DFT results

Zn2CuNi12Ta in I4/mmm, No. 139 by r2SCAN meta-GGA → magnetic moment per formula unit 4.2 μB